copper cobalt selenide CuCoSe<sub>2</sub> (P-42m) by r²SCAN -> volume of the unit cell (8 atoms) 163.9 Å³, volume per atom 20.49 Å³